First-principles data

Compound; Symmetry; Functional; Remark; Result
MgHg2Te3; Cmc21; r²SCAN with spin–orbit coupling; The undoped crystal's own electrons and holes change the coefficient by 10 μV/K or more up to 10¹⁸ per cm³ at 600 K and up to 10¹⁹ at 900 K, and the second set's often at heavier doping and lower temperature too. Those values, of which some even have their sign reversed, hang on the gap, and on giving electrons and holes the same relaxation time. r2SCAN usually makes a gap too narrow. HSE06 gives these bands a gap of 0.83 eV; "intrinsic electrical conductivity in the c direction divided by the relaxation time at room temperature 3.2e-05 ×10¹⁸ per Ω m s; intrinsic electrical conductivity in the c direction divided by the relaxation time at 600 K 0.017 ×10¹⁸ per Ω m s; intrinsic electrical conductivity in the c direction divided by the relaxation time at 900 K 0.17 ×10¹⁸ per Ω m s"
Ca4SbAsO; I4mm; r²SCAN with spin–orbit coupling; -; "undoped conductivity σ along lattice vector a divided by scattering time τ at 900 K 0.0012 ×10¹⁸ per Ω m s; intrinsic electrical conductivity in the c direction divided by the relaxation time at 900 K 0.00027 ×10¹⁸ per Ω m s"
SrZn2Sb2; P-3m1; r²SCAN with spin–orbit coupling; The undoped crystal's own electrons and holes change the coefficient by 10 μV/K or more up to 10²⁰ per cm³ at 300 K, up to 10²⁰ at 600 K and up to 10²⁰ at 900 K, and the second set's often at heavier doping and lower temperature too. Those values, of which some even have their sign reversed, hang on the overlap, and on giving electrons and holes the same relaxation time. r2SCAN can close a real gap. HSE06 gives these bands a gap of 0.13 eV; "electrical conductivity per relaxation time σ/τ of the undoped material at room temperature 7.0 ×10¹⁸ per Ω m s; electrical conductivity per relaxation time σ/τ of the undoped material at 600 K 9.7 ×10¹⁸ per Ω m s; electrical conductivity per relaxation time σ/τ of the undoped material at 900 K 13 ×10¹⁸ per Ω m s"
ScNiSi3; No. 65; r²SCAN with spin–orbit coupling; The undoped crystal's own electrons and holes change the coefficient by 10 μV/K or more up to 10²¹ per cm³ at 300 K, up to 10²¹ at 600 K and up to 10²¹ at 900 K, and the second set's often at heavier doping and lower temperature too. Those values hang on the overlap, and on giving electrons and holes the same relaxation time; "intrinsic electrical conductivity in the c direction divided by the relaxation time at room temperature 440 ×10¹⁸ per Ω m s; intrinsic electrical conductivity in the c direction divided by the relaxation time at 600 K 430 ×10¹⁸ per Ω m s; intrinsic electrical conductivity in the c direction divided by the relaxation time at 900 K 430 ×10¹⁸ per Ω m s"
AgMgGaTe3; Cm; r²SCAN with spin–orbit coupling; The undoped crystal's own electrons and holes change the coefficient by 10 μV/K or more up to 10¹⁸ per cm³ at 600 K and up to 10¹⁹ at 900 K, and the second set's often at heavier doping and lower temperature too. Those values, of which some even have their sign reversed, hang on the gap, and on giving electrons and holes the same relaxation time. r2SCAN usually makes a gap too narrow. HSE06 gives these bands a gap of 0.97 eV; "undoped σ/τ along the least conducting axis at room temperature 1.1e-05 ×10¹⁸ per Ω m s; undoped σ/τ along the least conducting axis at 600 K 0.0084 ×10¹⁸ per Ω m s; undoped σ/τ along the least conducting axis at 900 K 0.086 ×10¹⁸ per Ω m s"
La5Pb3P; No. 193; r²SCAN with spin–orbit coupling; The undoped crystal's own electrons and holes change the coefficient by 10 μV/K or more up to 10²⁰ per cm³ at 300 K, up to 10²¹ at 600 K and up to 10²¹ at 900 K, and the second set's often at heavier doping and lower temperature too. Those values, of which some even have their sign reversed, hang on the gap, and on giving electrons and holes the same relaxation time. r2SCAN can close a real gap. HSE06 gives these bands no gap; "undoped conductivity σ along lattice vector a divided by scattering time τ at room temperature 3.4 ×10¹⁸ per Ω m s; undoped conductivity σ along lattice vector a divided by scattering time τ at 600 K 6.4 ×10¹⁸ per Ω m s; undoped conductivity σ along lattice vector a divided by scattering time τ at 900 K 9.0 ×10¹⁸ per Ω m s; intrinsic electrical conductivity in the c direction divided by the relaxation time at room temperature 4.6 ×10¹⁸ per Ω m s; intrinsic electrical conductivity in the c direction divided by the relaxation time at 600 K 12 ×10¹⁸ per Ω m s; intrinsic electrical conductivity in the c direction divided by the relaxation time at 900 K 18 ×10¹⁸ per Ω m s"
ScSi4B18C; No. 12; r²SCAN with spin–orbit coupling; The undoped crystal's own electrons and holes change the coefficient by 10 μV/K or more up to 10¹⁸ per cm³ at 900 K, and the second set's often at heavier doping and lower temperature too. Those values hang on the gap, and on giving electrons and holes the same relaxation time. r2SCAN usually makes a gap too narrow; "electrical conductivity per relaxation time σ/τ of the undoped material at 600 K 0.00018 ×10¹⁸ per Ω m s; electrical conductivity per relaxation time σ/τ of the undoped material at 900 K 0.012 ×10¹⁸ per Ω m s"
Cu2InAlTe4; No. 121; r²SCAN with spin–orbit coupling; The undoped crystal's own electrons and holes change the coefficient by 10 μV/K or more up to 10¹⁸ per cm³ at 600 K and up to 10¹⁹ at 900 K, and the second set's often at heavier doping and lower temperature too. Those values, of which some even have their sign reversed, hang on the gap, and on giving electrons and holes the same relaxation time. r2SCAN usually makes a gap too narrow. HSE06 gives these bands a gap of 1.00 eV; "undoped conductivity σ along lattice vector a divided by scattering time τ at room temperature 0.00010 ×10¹⁸ per Ω m s; undoped conductivity σ along lattice vector a divided by scattering time τ at 600 K 0.041 ×10¹⁸ per Ω m s; undoped conductivity σ along lattice vector a divided by scattering time τ at 900 K 0.40 ×10¹⁸ per Ω m s; intrinsic electrical conductivity in the c direction divided by the relaxation time at room temperature 8e-05 ×10¹⁸ per Ω m s; intrinsic electrical conductivity in the c direction divided by the relaxation time at 600 K 0.031 ×10¹⁸ per Ω m s; intrinsic electrical conductivity in the c direction divided by the relaxation time at 900 K 0.28 ×10¹⁸ per Ω m s"